compound, space group, method, average interband ε₂ between 800 and 2500 nm
Ni₃Pt, "C2/m, monoclinic", r2SCAN meta-GGA, 49
LaPd₂Ag, "Pmmn, orthorhombic", r2SCAN meta-GGA, 26
MgPtZn2, Fm-3m, r2SCAN meta-GGA, 17
Mn₂FeAuN, "P4/mmm, tetragonal", r2SCAN meta-GGA, 22